Simulation summary

Cs2HfI4Br2 (C2/m), (1 1 -1)-oriented surface; r2SCAN+rVV10 (remark: about 0.4 eV more on a face of like energy); surface semilocal ionisation energy 5.76 eV; surface semilocal electron affinity 3.30 eV
ScRu2OsAlSi3 (P-1), (1 0 -1)-oriented surface; DFT (r2SCAN) (remark: about 0.7 eV less on a face of like energy); surface semilocal ionisation energy 4.14 eV; surface semilocal electron affinity 3.75 eV